Computed values

With r2SCAN + SOC, we obtain for tungsten digermanide (WGe2) (space group I4/mmm) (remark: The undoped crystal's own electrons and holes change the coefficient by 10 μV/K or more up to 10²¹ per cm³ at 300 K, up to 10²¹ at 600 K and up to 10²¹ at 900 K, and the second set's often at heavier doping and lower temperature too. Those values, of which some even have their sign reversed, hang on the overlap, and on giving electrons and holes the same relaxation time. HSE06 gives these bands no gap) a undoped Seebeck coefficient with scattering by density of states (300 K) of -15 μV/K, a undoped Seebeck coefficient with scattering by density of states (600 K) of -27 μV/K and a undoped Seebeck coefficient with scattering by density of states (900 K) of -37 μV/K.

With HSE06 + SOC, we obtain for skippenite (Bi2TeSe2) a undoped Seebeck coefficient with scattering by density of states (300 K) of -329 μV/K, a undoped Seebeck coefficient with scattering by density of states (600 K) of -164 μV/K and a undoped Seebeck coefficient with scattering by density of states (900 K) of -110 μV/K.

With r2SCAN + SOC, we obtain for cadmium(II) sulfide (CdS) (space group P63mc) a undoped Seebeck coefficient with scattering by density of states (900 K) of -872 μV/K.

With HSE06 + SOC, we obtain for Cu2ZnSnS4 (space group P-42c) a undoped Seebeck coefficient with scattering by density of states (900 K) of -702 μV/K.

With r2SCAN + SOC, we obtain for iron trigallide (FeGa3) (space group P42/mnm) (remark: The undoped crystal's own electrons and holes change the coefficient by 10 μV/K or more up to 10¹⁹ per cm³ at 600 K and up to 10²⁰ at 900 K, and the second set's often at heavier doping and lower temperature too. Those values, of which some even have their sign reversed, hang on the gap, and on giving electrons and holes the same relaxation time. HSE06 gives these bands a gap of 0.94 eV) a undoped Seebeck coefficient with scattering by density of states (300 K) of -540 μV/K, a undoped Seebeck coefficient with scattering by density of states (600 K) of -173 μV/K and a undoped Seebeck coefficient with scattering by density of states (900 K) of -116 μV/K.

With HSE06, we obtain for NaSmTe2 (sodium samarium telluride) (space group R-3m) a undoped Seebeck coefficient with scattering by density of states (900 K) of -363 μV/K.

Calculations on intermetallic SmCdGa (space group P-62m) with HSE06 yield a undoped Seebeck coefficient with scattering by density of states (300 K) of -1 μV/K, a undoped Seebeck coefficient with scattering by density of states (600 K) of -2 μV/K and a undoped Seebeck coefficient with scattering by density of states (900 K) of -3 μV/K.

Calculations on Pd3Bi2Se2 (palladium bismuth selenide) (space group C2/m) with HSE06 + SOC yield a undoped Seebeck coefficient with scattering by density of states (300 K) of -2 μV/K, a undoped Seebeck coefficient with scattering by density of states (600 K) of -4 μV/K and a undoped Seebeck coefficient with scattering by density of states (900 K) of -6 μV/K.

With r2SCAN + SOC, we obtain for anti-Ruddlesden-Popper Sr4Sb2O (space group I4/mmm) a undoped Seebeck coefficient with scattering by density of states (600 K) of -790 μV/K and a undoped Seebeck coefficient with scattering by density of states (900 K) of -556 μV/K.

Calculations on LaAg2BiS4 (lanthanum silver bismuth sulfide) (space group P2/m) with HSE06 + SOC yield a undoped Seebeck coefficient with scattering by density of states (600 K) of 98 μV/K and a undoped Seebeck coefficient with scattering by density of states (900 K) of 7 μV/K.

Calculations on CaRh2B2 (space group Fddd) with HSE06 + SOC yield a undoped Seebeck coefficient with scattering by density of states (300 K) of 6 μV/K, a undoped Seebeck coefficient with scattering by density of states (600 K) of 11 μV/K and a undoped Seebeck coefficient with scattering by density of states (900 K) of 17 μV/K.

Calculations on Zr2FePtSb2 (zirconium iron platinum antimonide) (space group I-42d) with HSE06 + SOC yield a undoped Seebeck coefficient with scattering by density of states (900 K) of -106 μV/K.

Calculations on Ga5As2PS3 (space group Pmm2) with r2SCAN + SOC yield a undoped Seebeck coefficient with scattering by density of states (900 K) of -849 μV/K.

Calculations on HgCdTe2 (mercury cadmium telluride) (space group P-4m2) with HSE06 + SOC yield a undoped Seebeck coefficient with scattering by density of states (300 K) of -720 μV/K, a undoped Seebeck coefficient with scattering by density of states (600 K) of -345 μV/K and a undoped Seebeck coefficient with scattering by density of states (900 K) of -225 μV/K.

Calculations on Ba2Cu2S3 (barium copper sulfide) (space group C2/m) with HSE06 + SOC yield a undoped Seebeck coefficient with scattering by density of states (900 K) of -804 μV/K.

Calculations on B2 silver monofluoride with HSE06 + SOC yield a undoped Seebeck coefficient with scattering by density of states (900 K) of -634 μV/K.